1. Gd3CuO6 [Cmc21]: r2SCAN+U (remark: the magnetic order is undecided) total spin moment 19.0 μB/formula unit
2. MnInO3 [P63/mmc]: r²SCAN (remark: the magnetic order is undecided) total spin moment 0.00 μB/formula unit